Calculated properties

Formula & Space group & Method & Result \\
\hline
Sc3Ni2Ge4 & C2/m & r2SCAN & plasma energy 2.80 eV; rms band velocity at the Fermi level 3.73 ×10⁵ m/s; product of electrical resistivity ρ and carrier mean free path λ 24.7 ×10⁻¹⁶ Ω m²; lowest Drude plasma frequency 1.88 eV; max. plasma freq. 3.23 eV; ρλ along the most favorable axis 19.7 ×10⁻¹⁶ Ω m² \\
V2Mo2Cr & Cmcm & r2SCAN & plasma energy 5.53 eV; rms band velocity at the Fermi level 5.56 ×10⁵ m/s; product of electrical resistivity ρ and carrier mean free path λ 9.51 ×10⁻¹⁶ Ω m²; lowest Drude plasma frequency 4.18 eV; max. plasma freq. 6.37 eV; ρλ along the most favorable axis 7.46 ×10⁻¹⁶ Ω m² \\
cubic AgV$_4$S$_8$ & F-43m, #216 & r2SCAN & plasma energy 1.46 eV; rms band velocity at the Fermi level 1.32 ×10⁵ m/s; product of electrical resistivity ρ and carrier mean free path λ 37.6 ×10⁻¹⁶ Ω m²; spin polarization of the current -4 % \\
Ca2Au5Al2 & P4/mmm & r2SCAN & plasma energy 5.82 eV; rms band velocity at the Fermi level 8.99 ×10⁵ m/s; product of electrical resistivity ρ and carrier mean free path λ 13.8 ×10⁻¹⁶ Ω m²; lowest Drude plasma frequency 4.68 eV; max. plasma freq. 6.32 eV; ρλ along the most favorable axis 12.0 ×10⁻¹⁶ Ω m² \\
tetragonal CaAu$_5$In & I-4m2, #119 & r2SCAN & plasma energy 4.86 eV; rms band velocity at the Fermi level 7.50 ×10⁵ m/s; product of electrical resistivity ρ and carrier mean free path λ 17.6 ×10⁻¹⁶ Ω m²; lowest Drude plasma frequency 4.59 eV; max. plasma freq. 4.98 eV; ρλ along the most favorable axis 16.6 ×10⁻¹⁶ Ω m² \\
hexagonal Ti$_2$Ta$_3$Ru & P6$_3$/mmc, #194 & r2SCAN & plasma energy 2.88 eV; rms band velocity at the Fermi level 3.66 ×10⁵ m/s; product of electrical resistivity ρ and carrier mean free path λ 23.6 ×10⁻¹⁶ Ω m²; lowest Drude plasma frequency 1.81 eV; max. plasma freq. 3.29 eV; ρλ along the most favorable axis 18.9 ×10⁻¹⁶ Ω m² \\
Y4Ni2GaGe4 & C2/m & r2SCAN & plasma energy 2.59 eV; rms band velocity at the Fermi level 3.91 ×10⁵ m/s; product of electrical resistivity ρ and carrier mean free path λ 30.4 ×10⁻¹⁶ Ω m²; lowest Drude plasma frequency 2.07 eV; max. plasma freq. 2.94 eV; ρλ along the most favorable axis 24.5 ×10⁻¹⁶ Ω m² \\
tetragonal Cu$_8$Ag & I4/mmm, #139 & r2SCAN & plasma energy 8.37 eV; rms band velocity at the Fermi level 10.7 ×10⁵ m/s; product of electrical resistivity ρ and carrier mean free path λ 7.79 ×10⁻¹⁶ Ω m²; lowest Drude plasma frequency 8.30 eV; max. plasma freq. 8.49 eV; ρλ along the most favorable axis 7.59 ×10⁻¹⁶ Ω m² \\